- Mg2Hf2Pd (space group I4/mmm): GGA-PBEsol conventional cell volume (10 atoms) 199.0 Å³
- NiAu2Zn (space group I-4m2): GGA-PBEsol conventional cell volume (Z = 2) 115.6 Å³